According to r²SCAN+rVV10, β-Hg(IO3)2 has a conventional cell volume (Z = 2) of 278.5 Å³.
At the r²SCAN+U level, BaY2NiO5 [Immm, No. 71] shows a cell volume (18 atoms) of 246.6 Å³.
At the HSEsol level, SrZn3Al4 [P4/mmm, No. 123] shows a cell volume V (8 atoms) of 152.8 Å³.
According to DFT-PBEsol, Fe3Si [Pm-3m, No. 221] has a cell volume (Z = 1) of 43.78 Å³.
At the r²SCAN+rVV10 level, MgAl2Te4 [Pc, No. 7] shows a unit-cell volume (14 atoms) of 451.2 Å³.
According to DFT (LDA), SrMg2N2 [P-3m1, No. 164] has a unit cell volume of 69.08 Å³ and a number of atoms in the cell of 5.
According to SevenNet-l3i5 (machine-learned potential), HfNbVSi6 [P2] has a volume of the unit cell (9 atoms) of 131.6 Å³.
At the PET-MAD-S 1.6 (machine-learned potential) level, NaCd2InS4 [I-42m, No. 121] shows a cell volume of 414.6 Å³, a number of atoms in the cell of 16 and a volume per atom of 25.92 Å³.
According to DFT (r2SCAN), LaCeOs2P2O2 [P4mm, No. 99] has a volume of the unit cell (Z = 1) of 135.6 Å³.
According to PBEsol+D3(BJ), LaAgIn5 [P4/mmm, No. 123] has a unit cell volume (7 atoms) of 166.8 Å³.
According to DFT (r2SCAN), Zr2Ta4In3C3 [C2/c, No. 15] has a conventional cell volume of 781.4 Å³ and a number of atoms in the cell of 48.
According to r²SCAN+rVV10, V2O5 [P21/m] has a cell volume of 180.6 Å³, a number of formula units Z of 2 and a volume per atom of 12.90 Å³.
At the hybrid DFT (HSE06) level, TiNb2Al2 [P4/mbm, No. 127] shows a volume of the unit cell of 168.2 Å³ and a number of formula units Z of 2.
According to r²SCAN0, Ga4SnSe7 [Pc, No. 7] has a unit cell volume (24 atoms) of 644.2 Å³ and a volume per atom of 26.84 Å³.
At the DFT-PBE level, cristobalite-like BAsO4 shows a unit-cell volume of 143.8 Å³, a number of atoms in the cell of 12 and a volume per atom of 11.98 Å³.
At the HISS level, Nb2RuAg3 [P6_3/mmc, No. 194] shows a unit cell volume of 204.5 Å³ and a number of formula units Z of 2.